Simulation summary

- ZrNiAs$_2$ (zirconium nickel arsenide) (I-42d): r²SCAN net magnetic moment 0.00 μB/formula unit
- Nb-Pd-Zn compound NbPd$_6$Zn (P4/mmm): r²SCAN magnetic moment 0.00 μB/formula unit
- Fe3ReO8 (C2): r²SCAN total spin moment per formula unit 0.00 μB
- LiMn$_2$F$_9$ (lithium manganese fluoride) (P321): r²SCAN net moment per formula unit 0.00 μB
- HfTa$_2$O$_7$ (hafnium tantalum oxide) (Aem2): GGA-PBE net magnetic moment 0.00 μB per formula unit
- Sc2Ta2C3 (C2/m): r²SCAN magnetic moment per formula unit 0.00 μB
- LiAgGa$_2$O$_4$ (lithium silver gallium oxide) (P6$_3$/mmc): r²SCAN net moment 0.00 μB per formula unit
- Al$_{12}$Ga$_4$GeAs$_{15}$ (R3m): r²SCAN net moment per formula unit 0.00 μB
- ZnAgLiSiO$_4$ (Pc): HSE net magnetic moment per formula unit 0.00 μB
- Mn-Fe-Co compound MnFe$_2$Co$_2$ (Fmm2): GGA-PBEsol (remark: another spin order may be lower) net magnetic moment 9.74 μB/formula unit
- Tb-Ir-In compound Tb$_2$Ir$_3$In (R-3m): r²SCAN (remark: 4f moments left out) total spin moment 0.00 μB per formula unit
- TlBiF4 (R-3m): r2SCAN+rVV10 net magnetic moment 0.00 μB/formula unit
- HgVF$_4$ (mercury vanadium fluoride) (I4$_1$md): PBE+U magnetic moment per formula unit 0.00 μB
- Mn-Fe-Ir compound Mn$_3$FeIr$_4$ (Pmmm): r²SCAN net magnetic moment 0.44 μB/formula unit
- Ti$_{10}$Sn$_3$Sb$_3$ (titanium tin antimonide) (P-62m): r²SCAN magnetic moment 2.34 μB per formula unit
- LiPO$_3$ (P3$_1$): r2SCAN+rVV10 magnetic moment 0.00 μB/formula unit
- RaNiSe$_3$ (radium nickel selenide) (P6$_3$/mmc): r2SCAN+rVV10 magnetic moment 0.00 μB/formula unit
- Zn2GaO2N (P63mc): r2SCAN+rVV10 magnetic moment 0.00 μB per formula unit
- WVN$_2$Se$_2$ (P4/mmm): PBE+D3(BJ) (remark: another spin order may be lower) total magnetic moment 1.06 μB/formula unit
- Nb-Pd-Pt compound Nb$_6$PdPt (Pm-3): r2SCAN+rVV10 total spin moment per formula unit 0.00 μB
- VFe4Ga3 (Fmmm): r²SCAN magnetic moment 0.00 μB/formula unit
- MoFeCoSi (molybdenum iron cobalt silicide) (F-43m): WC (remark: another spin order may be lower) total spin moment per formula unit 2.61 μB
- Fe-Co-Pd-Ni compound FeCo$_3$PdNi$_3$ (P4mm): GGA-PBE (remark: another spin order may be lower) total magnetic moment per formula unit 10.43 μB
- NbMoSi$_4$ (niobium molybdenum silicide) (P4/mmm): r²SCAN net moment per formula unit 0.00 μB